Simulation summary

## CdZn6Se7 [R3m]
HSE results
electron effective mass: 0.13 electron masses

## S2Sc2Te [Immm, no. 71]
r²SCAN results
electron effective mass: 0.72 electron masses

## In2S3Se3Y2 [P1, no. 1]
DFT-LDA results
electron effective mass: 0.28 electron masses

## Ca2EuI6 (calcium europium iodide) [C2/m, no. 12]
r2SCAN+rVV10 results
electron effective mass: 0.64 electron masses